PBEsol gives Cd2Be3S3Se2 (Imm2) a cell volume V of 381.3 Å³ and a number of atoms in the cell of 20.
optB88-vdW gives rhombohedral Pb2Sn2S3Se (#160) a cell volume (hexagonal axes) of 670.8 Å³ and a number of formula units Z of 3.
MACE-MPA-0 (machine-learned potential) predicts that cubic TiMnRhSn (#216) has a volume of the conventional unit cell (16 atoms) of 247.3 Å³.
WC gives rock-salt ScN (Fm-3m) a unit-cell volume of 89.33 Å³ and a number of atoms in the cell of 8.
r²SCAN gives MgZnP2C2 (Pmm2) a cell volume V of 98.75 Å³ and a number of atoms in the cell of 6.
HISS+SOC gives CaZn3Au4 (P4/mmm) a conventional cell volume (8 atoms) of 140.7 Å³.
PBE gives rhombohedral Nd2Co17B3 (#166) a volume of the conventional unit cell (hexagonal axes, Z = 3) of 803.2 Å³.
r²SCAN gives tetragonal BaNi2P4 a unit cell volume (Z = 2) of 245.3 Å³.